Computed values

Compound & Space group & System & Functional & Calculated energy gap [eV] \\
\hline
SrMoSe$_{4}$ & I4$_{1}$/a & - & MN12-SX & 1.12 \\
Sr$_{7}$Ru$_{12}$O$_{36}$(O$_{2}$)$_{2}$ & P-1 & - & HSE06 & 1.87 \\
Li3YTe3 & R-3 & - & r2SCAN+rVV10 & 2.13 \\
Mg$_{56}$Si$_{7}$N$_{48}$Te & F222 & - & HSE06 & 0.60 \\
InGa3AlN5 & R3m & +0.8% biaxial strain in the (0001) plane & HSE06 & 1.97 \\
BaIrO4 & C2/c & - & r2SCAN & 0.40 \\
Cu$_{2}$CdSiSeS$_{3}$ & Cm & - & HSE06 & 2.09 \\
Y$_{2}$Ti$_{4}$Ga$_{3}$C$_{3}$ & C2/c & - & r2SCAN & 0.00 \\
TiCr$_{2}$AlC$_{2}$ & P6$_{3}$/mmc & at 10 GPa & HSE06 & 0.00 \\
C$_{3}$H$_{9}$NO$_{3}$S & P2$_{1}$2$_{1}$2$_{1}$ & - & HSE06 & 7.63 \\
Ag$_{7}$Pb & Fm-3m & - & PBEsol & 0.00 \\
Hg$_{2}$Zn$_{3}$S$_{5}$ & Cm & - & r2SCAN & 0.94 \\
Ga$_{4}$Al$_{2}$PSb$_{5}$ & P3m1 & +2.25% uniaxial strain along [1-100] & HSEsol & 0.21 \\
LaCd$_{5}$ & P6/mmm & - & vdW-DF3-opt1 & 0.00 \\
BaPd$_{2}$Al & P6$_{3}$/mmc & - & PBEsol & 0.00 \\
Y$_{6}$MoO$_{12}$ & R-3 & +3% shear strain between [11-20] and [1-100] & HSE06 & 3.63 \\